First-principles data

MgHfZr2N4 (P4/mmm) by DFT-r2SCAN → cell volume V 92.40 Å³, number of atoms in the cell 8, volume per atom 11.55 Å³
Zr3C2 (No. 166) by DFT-PBEsol → cell volume V (hexagonal axes) 228.9 Å³, number of formula units Z 3, volume per atom 15.26 Å³
ScS (No. 194) by optB88-vdW → unit-cell volume 72.64 Å³, number of atoms in the cell 4
austenitic Ni2MnGa by DFT-PBE → cell volume V (Z = 4) 195.5 Å³
PdCoSi (No. 189) by PET-OMat-S (machine-learned potential) → volume of the unit cell 114.1 Å³, number of formula units Z 3, volume per atom 12.68 Å³
ScAl6GaN8 (P3m1) by DFT (LDA) → unit cell volume (16 atoms) 173.3 Å³, volume per atom 10.83 Å³
Ta3VPt4Al4 (P-43m) by BEEF-vdW → cell volume 220.0 Å³, number of formula units Z 1
In2AlAs2Sb (No. 156) by DFT-PBEsol → cell volume V 169.6 Å³, number of atoms in the cell 6, volume per atom 28.27 Å³
Y5Ru2Ga (No. 140) by DFT-r2SCAN → conventional cell volume 781.1 Å³, number of formula units Z 4
ThCr2Si2-type LaCo2Si2 by DFT-PBEsol → conventional cell volume 155.8 Å³, number of formula units Z 2
LiAuI4 (No. 14) by optB86b-vdW → conventional cell volume (12 atoms) 401.8 Å³
Na2Pb2InBr7 (No. 44) by r2SCAN+rVV10 → cell volume 830.4 Å³, number of formula units Z 2
SrCd2Ge2 (No. 139) by DFT-PBE → volume of the conventional unit cell (10 atoms) 247.1 Å³
LiCaRuF6 (No. 163) by DFT-r2SCAN → unit cell volume 229.1 Å³, number of formula units Z 2, volume per atom 12.73 Å³
YNbSe4 (No. 10) by PBE+D3(BJ) → volume of the unit cell (6 atoms) 144.6 Å³
SnTiO3 (No. 38) by DFT-PBEsol → volume of the unit cell 124.1 Å³, number of atoms in the cell 10, volume per atom 12.41 Å³
HgBe4SSe4 (No. 160) by DFT-PBEsol → conventional cell volume (hexagonal axes, Z = 3) 550.9 Å³
HfTiSi2 (No. 11) by PET-OMat-S (machine-learned potential) → volume of the unit cell (8 atoms) 129.0 Å³
In2SeS (No. 164) by PBE+D3(BJ) → unit cell volume (8 atoms) 222.1 Å³
WMoF6 (No. 53) by r2SCAN+U → volume of the unit cell 249.6 Å³, number of atoms in the cell 16
Pd8NiPt3 (No. 1) by SevenNet-l3i5 (machine-learned potential) → volume of the conventional unit cell 182.5 Å³, number of formula units Z 1
Ag3ScF7 (Cm) by DFT-r2SCAN → unit cell volume 309.1 Å³, number of atoms in the cell 22
Ge4Se3S (No. 6) by rev-vdW-DF2 → volume of the unit cell 182.7 Å³, number of atoms in the cell 8, volume per atom 22.84 Å³
LaCo2Ge2 (No. 139) by DFT-PBEsol (remark: doubtful: it relaxed to a cell whose proportions differ from the given one's by over 8%) → cell volume V 165.5 Å³, number of atoms in the cell 10